Calculated properties

r²SCAN gives Rb2ZnTiO4 (P21) a net moment per formula unit of 0.00 μB.
r²SCAN predicts that tetragonal Cu5Au3Te (copper gold telluride) (P4/nmm, #129) has a total magnetic moment of 0.00 μB/formula unit.
r²SCAN gives inverse perovskite Ba3OPb (Pm-3m, #221) a total magnetic moment per formula unit of 0.00 μB.
r²SCAN+rVV10 gives InSiPS (P63mc) a net moment of 0.00 μB/formula unit.
r²SCAN+rVV10 gives monoclinic F4HN (P2_1, #4) a net magnetic moment of 0.00 μB/formula unit.
r²SCAN+rVV10 predicts that cubic intermetallic CaYIr4 (F-43m, #216) has a total spin moment of 0.00 μB per formula unit.
r²SCAN+rVV10 gives rhombohedral CuCo2Se3 (copper cobalt selenide) (R3m, #160) a magnetic moment of 0.00 μB per formula unit.
r²SCAN gives tetragonal UCo4B4 (uranium cobalt boride) (P4_2/nmc, #137) (remark: the magnetic order is undecided) a magnetic moment of 1.5 μB/formula unit.
r²SCAN+U gives orthorhombic Ba4FeO5 (barium iron oxide) (Immm, #71) a magnetic moment of 0.00 μB per formula unit.
r²SCAN+U predicts that Lu3U2O10 (C2/m) has a total magnetic moment of 1.00 μB per formula unit.
r²SCAN+rVV10 gives Be3GeTe5 (P1) a magnetic moment of 0.00 μB per formula unit.
HSE06 gives trigonal MnNa2O8P2Pb (P-3m1, #164) (remark: another spin order may be lower) a total spin moment per formula unit of 5.00 μB.
r²SCAN+rVV10 gives monoclinic Cs12Cd13Te22 (cesium cadmium telluride) (P2, #3) (remark: the magnetic order is undecided) a magnetic moment of 0.65 μB/formula unit.
LDA gives spinel ferrous orthotitanate (Fd-3m, #227) (remark: other calculations of this phase find no net moment) a total magnetic moment per formula unit of 8.00 μB.
vdW-DF-C09 predicts that tetragonal Y2CrPt3Si4 (yttrium chromium platinum silicide) (P-4m2, #115) (remark: other calculations of this phase find no net moment) has a magnetic moment of 2.32 μB/formula unit.
r²SCAN predicts that RhGa8 (C2/m) has a magnetic moment of 0.00 μB/formula unit.
r²SCAN+U gives triclinic Li5Ti2V5O12 (lithium titanium vanadium oxide) (P1, #1) a total magnetic moment per formula unit of 2.00 μ_B.
r²SCAN+rVV10 gives orthorhombic Li2VI4 (lithium vanadium iodide) (Cmmm, #65) a total magnetic moment of 0.00 μB per formula unit.
r²SCAN predicts that tetragonal NaIn3Se4 (sodium indium selenide) (I422, #97) has a total spin moment of 0.00 μB/formula unit.
r²SCAN predicts that NaSrCdAlS4 (Pc) has a total spin moment per formula unit of 0.00 μB.
r²SCAN+rVV10 gives AgCuSF6 (P1) a total magnetic moment of 0.26 μB per formula unit.
HSE06 predicts that monoclinic ThHfO4 (thorium hafnium oxide) (P2_1/c, #14) has a total magnetic moment of 0.00 μB/formula unit.
HSE06 gives hexagonal AcO6Ra2Sb (P6_3mc, #186) a total spin moment of 0.00 μB/formula unit.
r²SCAN gives VTcSi (P-62m) a magnetic moment of 0.00 μB/formula unit.